{"formula": "Ag3W5", "sg": "C2/m, no. 12", "xc": "PET-OMat-S (machine-learned potential)", "volume of the conventional unit cell (Z = 2) [Å³]": 265.4}